Computed values

HSE06 gives ZnBi2TiO6 in R3 a computed band gap of 4.08 eV.